Simulation summary

Q: What does r²SCAN give for Ag5Au4Sb [#2]?
A: The Sb-site Vzz is -6.41 ×10²¹ V/m², the asymmetry parameter of the electric field gradient at Sb is 0.99, the magnitude of the Sb quadrupole coupling constant is 84.1 MHz and the highest ν_NQR(Sb) is 22.3 MHz.

Q: What does GGA-PBEsol give for Cu2Mo [#139]?
A: The wavenumber of the lowest-lying optical phonon at the Brillouin zone centre (negative if imaginary) is 156.9 1/cm, the ab-plane electron-phonon resistivity at room temperature is 8.419 μΩ·cm, the e-ph resistivity at room temperature (I ∥ c) is 20.32 μΩ·cm, the EPC constant λ is 0.478 and the mean free path le of conduction electrons at room temperature is 7.089 nm.

Task: estimate the r²SCAN result for HgO12Tl4U3 [#229].
Answer: avg. Bader charge (Tl) 0.79 e, avg. Bader charge (Hg) 1.17 e, avg. Bader charge (U) 2.98 e and avg. Bader charge (O) -1.11 e

Q: What does r²SCAN give for CaIn2Ga4 [Cmcm]?
A: The per-atom electron population of the occupied In(5s) states is 1.0, the occupied In 5s band centre relative to EF is -5.75 eV, the per-atom electron population of the occupied In(5p) states is 1.9, the occupied In 5p band centre relative to EF is -3.57 eV, the per-atom electron population of the occupied Ga(4s) states is 1.1 and the occupied Ga 4s band centre relative to EF is -6.91 eV.

Task: estimate the r2SCAN+rVV10 result for a-Si69N16H15 (2.211 g/cm3) (remark: a learned potential made the glass).
Answer: Cahill–Pohl κ_min at room temperature 1.1 W/m·K, Cahill minimum lattice thermal conductivity κ_min at high temperature 1.4 W/m·K, longitudinal sound velocity 7.33 km s⁻¹ and transverse sound speed cT 4.32 km s⁻¹

Q: What does HSE06+SOC give for p-type transport in CaSb2SrZn [#36]?
A: The Seebeck coefficient α for a doping density of 1e+18/cm³ at room temperature is 340 uV/K, the Seebeck coefficient α for a doping density of 1e+19/cm³ at room temperature is 157 uV/K and the Seebeck coefficient α for a doping density of 1e+20/cm³ at room temperature is 62 uV/K.

Q: What does r2SCAN+U give for hematophanite-type BrFe3O8Pb4?
A: The avg. Bader charge (Pb) is 1.36 e, the avg. Bader charge (Fe) is 1.86 e, the avg. Bader charge (O) is -1.29 e and the avg. Bader charge (Br) is -0.72 e.

Q: What does r²SCAN give for Au2CdO4 [#88]?
A: The energy above the ground-state hull is 0.0 meV/atom, the E_coh is 3.34 eV atom⁻¹, the theoretical density is 10.64 g/cm³ and the energy of formation including the spin-orbit interaction is -0.611 eV atom⁻¹.

Q: What does r2SCAN+rVV10 give for AsP5 [#8] (at 600 K)?
A: The a-axis lattice thermal conductivity is 1.7 W/m·K, the phonon thermal conductivity along b is 22 W/m·K and the lattice thermal conductivity κl in the c direction is 2.9 W/m·K.

Task: estimate the r2SCAN+rVV10 result for Bi2CaMn [#129].
Answer: interband ε2 at 0.5 eV 7.2, interband ε2 at 0.75 eV 5.3, interband ε2 at 1 eV 4.9, interband ε2 at 1.25 eV 8.1, interband ε2 at 1.5 eV 11 and interband ε2 at 2 eV 9.5

Q: What does r2SCAN+SOC give for K2O10UW2 [#62]?
A: The Eg (r2SCAN+SOC) is 2.14 eV.

Task: estimate the a fit to the RPA's screening (on r2SCAN's bands) result for wurtzite CdS [#186].
Answer: range-separation parameter 1.22 Å⁻¹

Task: estimate the r²SCAN result for ordered ScIn0.25Ga0.75 [#25].
Answer: resistivity–mean free path product along the worst axis 28.0 ×10⁻¹⁶ Ω m² and current spin polarization 21 %

Q: What does r²SCAN give for AgF6Ru [#163]?
A: The density-of-states mass of conduction electrons is 18 m₀, the NC (300 K) is 2e+21 cm⁻³, the energy distance to the next-lowest conduction band with the same spin orientation is 0.00 eV, the mh is 16 m₀, the hole DOS mass mdh is 17 m₀ and the valence band effective density of states Nv at room temperature is 1.7e+21 cm⁻³.

Task: estimate the r2SCAN+SOC result for conduction electrons in CaIn4Ir [#51] (remark: The undoped crystal's own electrons and holes change the coefficient by 10 μV/K or more up to 10²¹ per cm³ at 300 K, up to 10²¹ at 600 K and up to 10²¹ at 900 K, and the second set's often at heavier doping and lower temperature too. Those values, of which some even have their sign reversed, hang on the overlap, and on giving electrons and holes the same relaxation time. HSE06 gives these bands no gap).
Answer: Seebeck coefficient α for a doping density of 1e+18/cm³ at room temperature 0 uV/K, Seebeck coefficient α for a doping density of 1e+19/cm³ at room temperature 0 uV/K, Seebeck coefficient α for a doping density of 1e+20/cm³ at room temperature 1 uV/K and Seebeck coefficient α for a doping density of 1e+21/cm³ at room temperature 3 uV/K

Q: What does r²SCAN give for MnNi2 [I41/amd]?
A: The volume-normalized absorption cross section of a small nanosphere in water (400–700 nm) is 13 μm²/μm³ and the volume-normalized absorption cross section of a small nanosphere in water (700–1350 nm) is 5.2 μm²/μm³.